Computed values

| compound | symmetry | method | remark | result |
|---|---|---|---|---|
| yttrium indium oxide | I2$_1$2$_1$2$_1$, #24 | HSE | - | conventional cell volume (Z = 16) 1116 Å³ |
| Al3 Bi1 Ga1 P3 | R3m, #160 | TPSS | - | unit cell volume (hexagonal axes) 556.8 Å³; number of formula units Z 3 |
| lithium aluminide | P4/mmm, #123 | revPBE | - | unit-cell volume 32.18 Å³; number of formula units Z 1 |
| Ca4P2ClI | R-3m | HSE | - | cell volume (hexagonal axes) 667.1 Å³; number of atoms in the cell 24 |
| As1 Be1 Ca1 F1 | R$\bar{3}$m, #166 | r²SCAN | - | unit cell volume (hexagonal axes) 386.2 Å³; number of atoms in the cell 24 |
| Al2 Co1 O6 Sr2 | C2/m, #12 | PET-OMat-S (machine-learned potential) | - | unit cell volume 303.7 Å³; number of formula units Z 2 |
| Cd1 Cl8 In3 Na3 | R$\bar{3}$m, #166 | r²SCAN+rVV10 | - | cell volume V (hexagonal axes, 45 atoms) 1224 Å³ |
| Cl6 Li1 Rb2 Sb1 | Fm$\bar{3}$m, #225 | MACE-MPA-0 (machine-learned potential) | - | unit cell volume 1165 Å³; number of formula units Z 4 |
| Ga3 O6 Sc1 | R3, #146 | r²SCAN | - | conventional cell volume (hexagonal axes, Z = 3) 304.2 Å³ |
| Hg2 Mg2 Se5 Zn1 | I$\bar{4}$m2, #119 | GGA-PBEsol | - | unit cell volume 529.7 Å³; number of formula units Z 2 |
| Ge1 Se1 Sn1 Te1 | Pmc2$_1$, #26 | optB86b-vdW | - | unit cell volume 221.6 Å³; number of formula units Z 2 |
| Cu2 O6 Rb1 Sc3 | C2/m, #12 | GGA-PBEsol | doubtful: it relaxed to a cell whose proportions differ from the given one's by over 8% | volume of the unit cell 333.6 Å³; number of atoms in the cell 24 |
| SrGeP2O8 | C2/m | MACE-MPA-0 (machine-learned potential) | - | cell volume V (Z = 2) 308.0 Å³ |
| SiC | Cm | PET-OMat-S (machine-learned potential) | - | unit cell volume 128.4 Å³; number of formula units Z 6 |
| sodium peroxide | P4$_2$/mnm, #136 | PET-MAD-S 1.6+D3(BJ) (machine-learned potential) | doubtful: it relaxed to a cell whose proportions differ from the given one's by over 8% | unit cell volume 110.9 Å³; number of atoms in the cell 8 |
| GaV4S8 | F-43m | RPBE | - | conventional cell volume 955.8 Å³; number of atoms in the cell 52 |